First-principles data

crystal & functional & remark & result \\
\hline
amorphous Si$_{16}$Te$_{84}$ (at.%) & r²SCAN+rVV10 & a learned potential made the glass; this method failed its lab check; its conductivities tend to be low & κ$_{AF}$ at 600 K 0.124 W m⁻¹ K⁻¹ \\
amorphous Ge$_{44}$Si$_{21}$Te$_{23}$Se$_{12}$ (at.%) & r²SCAN+rVV10 & a learned potential made the glass; this method failed its lab check; its conductivities tend to be low & κ$_{AF}$ at 600 K 0.199 W m⁻¹ K⁻¹ \\
amorphous (Al$_{2}$O$_{3}$)$_{0.704}$(La$_{2}$O$_{3}$)$_{0.148}$(TiO$_{2}$)$_{0.148}$ & r²SCAN+rVV10 & a learned potential made the glass; this method failed its lab check; its conductivities tend to be low & κ$_{AF}$ at 100 K 0.458 W m⁻¹ K⁻¹; κ$_{AF}$ at 150 K 0.708 W m⁻¹ K⁻¹; κ$_{AF}$ at 200 K 0.898 W m⁻¹ K⁻¹; κ$_{AF}$ at 250 K 1.04 W m⁻¹ K⁻¹; κ$_{AF}$ at 400 K 1.27 W m⁻¹ K⁻¹; κ$_{AF}$ at 500 K 1.35 W m⁻¹ K⁻¹ \\
amorphous (HfO$_{2}$)$_{0.795}$(Nb$_{2}$O$_{5}$)$_{0.205}$ & r²SCAN+rVV10 & a learned potential made the glass; this method failed its lab check; its conductivities tend to be low & κ$_{AF}$ at 600 K 0.949 W m⁻¹ K⁻¹ \\
amorphous Si$_{85}$O$_{9}$H$_{6}$ (at.%, mass density 2.171 g cm⁻³) & r²SCAN+rVV10 & a learned potential made the glass; this method failed its lab check; its conductivities tend to be low & κ$_{AF}$ at 100 K 0.399 W m⁻¹ K⁻¹; κ$_{AF}$ at 150 K 0.519 W m⁻¹ K⁻¹; κ$_{AF}$ at 200 K 0.586 W m⁻¹ K⁻¹; κ$_{AF}$ at 250 K 0.625 W m⁻¹ K⁻¹; κ$_{AF}$ at 400 K 0.676 W m⁻¹ K⁻¹; κ$_{AF}$ at 500 K 0.690 W m⁻¹ K⁻¹ \\
amorphous Sb$_{30}$Se$_{41}$S$_{29}$ (at.%) & r²SCAN+rVV10 & a learned potential made the glass; this method failed its lab check; its conductivities tend to be low & κ$_{AF}$ at 100 K 0.141 W m⁻¹ K⁻¹; κ$_{AF}$ at 150 K 0.150 W m⁻¹ K⁻¹; κ$_{AF}$ at 200 K 0.154 W m⁻¹ K⁻¹; κ$_{AF}$ at 250 K 0.156 W m⁻¹ K⁻¹; κ$_{AF}$ at 400 K 0.158 W m⁻¹ K⁻¹; κ$_{AF}$ at 500 K 0.159 W m⁻¹ K⁻¹ \\
amorphous Si70Sr30 oxynitride with 18% N & r²SCAN+rVV10 & a learned potential made the glass; this method failed its lab check; its conductivities tend to be low & κ$_{AF}$ at 100 K 0.371 W m⁻¹ K⁻¹; κ$_{AF}$ at 150 K 0.503 W m⁻¹ K⁻¹; κ$_{AF}$ at 200 K 0.597 W m⁻¹ K⁻¹; κ$_{AF}$ at 250 K 0.665 W m⁻¹ K⁻¹; κ$_{AF}$ at 400 K 0.787 W m⁻¹ K⁻¹; κ$_{AF}$ at 500 K 0.831 W m⁻¹ K⁻¹ \\
amorphous Zn74Mg15Zr11 oxide & r²SCAN+rVV10 & a learned potential made the glass; this method failed its lab check; its conductivities tend to be low & κ$_{AF}$ at 100 K 0.468 W m⁻¹ K⁻¹; κ$_{AF}$ at 150 K 0.613 W m⁻¹ K⁻¹; κ$_{AF}$ at 200 K 0.712 W m⁻¹ K⁻¹; κ$_{AF}$ at 250 K 0.779 W m⁻¹ K⁻¹; κ$_{AF}$ at 400 K 0.881 W m⁻¹ K⁻¹; κ$_{AF}$ at 500 K 0.910 W m⁻¹ K⁻¹ \\
amorphous (Al$_{2}$O$_{3}$)$_{0.418}$(SiO$_{2}$)$_{0.582}$ & r²SCAN+rVV10 & a learned potential made the glass; this method failed its lab check; its conductivities tend to be low & κ$_{AF}$ at 100 K 0.464 W m⁻¹ K⁻¹; κ$_{AF}$ at 150 K 0.690 W m⁻¹ K⁻¹; κ$_{AF}$ at 200 K 0.856 W m⁻¹ K⁻¹; κ$_{AF}$ at 250 K 0.979 W m⁻¹ K⁻¹; κ$_{AF}$ at 400 K 1.19 W m⁻¹ K⁻¹; κ$_{AF}$ at 500 K 1.27 W m⁻¹ K⁻¹ \\
amorphous (Nb$_{2}$O$_{5}$)$_{0.639}$(SiO$_{2}$)$_{0.246}$(TiO$_{2}$)$_{0.115}$ & r²SCAN+rVV10 & a learned potential made the glass; the cells have voids; this method failed its lab check; its conductivities tend to be low & κ$_{AF}$ at 100 K 0.375 W m⁻¹ K⁻¹; κ$_{AF}$ at 150 K 0.504 W m⁻¹ K⁻¹; κ$_{AF}$ at 200 K 0.594 W m⁻¹ K⁻¹; κ$_{AF}$ at 250 K 0.659 W m⁻¹ K⁻¹; κ$_{AF}$ at 400 K 0.774 W m⁻¹ K⁻¹; κ$_{AF}$ at 500 K 0.813 W m⁻¹ K⁻¹ \\
amorphous (BaO)$_{0.45}$(ZnO)$_{0.32}$(SiO$_{2}$)$_{0.23}$ & r²SCAN+rVV10 & a learned potential made the glass; this method failed its lab check; its conductivities tend to be low & κ$_{AF}$ at 600 K 0.496 W m⁻¹ K⁻¹ \\
amorphous HfO$_{2}$–TeO$_{2}$ (88 mol% HfO$_{2}$, 12 mol% TeO$_{2}$) & r²SCAN+rVV10 & a learned potential made the glass; this method failed its lab check; its conductivities tend to be low & κ$_{AF}$ at 600 K 0.920 W m⁻¹ K⁻¹ \\
amorphous Si$_{0.83}$La$_{0.1}$Al$_{0.07}$O$_{0.56}$N$_{0.91}$ & r²SCAN+rVV10 & a learned potential made the glass; this method failed its lab check; its conductivities tend to be low & κ$_{AF}$ at 600 K 1.32 W m⁻¹ K⁻¹ \\
amorphous La51Ti49 oxide & r²SCAN+rVV10 & a learned potential made the glass; this method failed its lab check; its conductivities tend to be low & κ$_{AF}$ at 600 K 0.926 W m⁻¹ K⁻¹ \\
amorphous Ge$_{15}$Te$_{50}$Se$_{35}$ (at.%) & r²SCAN+rVV10 & a learned potential made the glass; this method failed its lab check; its conductivities tend to be low & κ$_{AF}$ at 100 K 0.114 W m⁻¹ K⁻¹; κ$_{AF}$ at 150 K 0.118 W m⁻¹ K⁻¹; κ$_{AF}$ at 200 K 0.119 W m⁻¹ K⁻¹; κ$_{AF}$ at 250 K 0.120 W m⁻¹ K⁻¹; κ$_{AF}$ at 400 K 0.121 W m⁻¹ K⁻¹; κ$_{AF}$ at 500 K 0.121 W m⁻¹ K⁻¹ \\
amorphous Ta58Bi34Ti8 oxide & r²SCAN+rVV10 & a learned potential made the glass; this method failed its lab check; its conductivities tend to be low & κ$_{AF}$ at 600 K 0.700 W m⁻¹ K⁻¹ \\
amorphous Ge$_{5}$Se$_{24}$S$_{71}$ (at.%) & r²SCAN+rVV10 & a learned potential made the glass; this method failed its lab check; its conductivities tend to be low & κ$_{AF}$ at 100 K 0.122 W m⁻¹ K⁻¹; κ$_{AF}$ at 150 K 0.129 W m⁻¹ K⁻¹; κ$_{AF}$ at 200 K 0.132 W m⁻¹ K⁻¹; κ$_{AF}$ at 250 K 0.134 W m⁻¹ K⁻¹; κ$_{AF}$ at 400 K 0.136 W m⁻¹ K⁻¹; κ$_{AF}$ at 500 K 0.137 W m⁻¹ K⁻¹ \\